| Compound | Symmetry | Method | Result |
|---|---|---|---|
| Co<sub>2</sub>ZnAl<sub>3</sub> | P4/mmm | PBEsol+DMFT | γ 18.144 mJ/(mol K²) |
| CaPd | Pnma | r2SCAN meta-GGA | formation energy relative to the convex hull 0.0 meV atom⁻¹; atomisation energy per atom 3.76 eV atom⁻¹; Fermi-level density of states 0.32 per eV per atom; unrenormalized Sommerfeld coefficient γ<sub>0</sub> 1.50 mJ/(mol K²); theoretical density 5.25 g cm⁻³ |